Formula, Space group, Functional, Result
rock-salt CaTe, "Fm-3m, No. 225", r²SCAN+rVV10, volume of the conventional unit cell (8 atoms) 255.9 Å³
BaAuP, I-4m2, SevenNet-l3i5 (machine-learned potential), volume of the conventional unit cell (Z = 4) 318.7 Å³
SnS2, "R-3m, No. 166", LDA, "volume of the conventional unit cell (hexagonal axes, Z = 9) 587.8 Å³"
IrB, "Immm, No. 71", r²SCAN+SOC, volume of the conventional unit cell (8 atoms) 88.67 Å³
LiBeRuO4, Pnma, r2SCAN, volume of the conventional unit cell (28 atoms) 252.3 Å³; volume per atom 9.010 Å³
Pb2Ta, "Fddd, No. 70", r2SCAN, volume of the conventional unit cell (Z = 16) 1162 Å³
Pd2P, "P-62m, No. 189", r2SCAN, volume of the conventional unit cell 129.3 Å³; number of formula units Z 3
Ti6ZnTe2, P-62m, r2SCAN, volume of the conventional unit cell (9 atoms) 161.4 Å³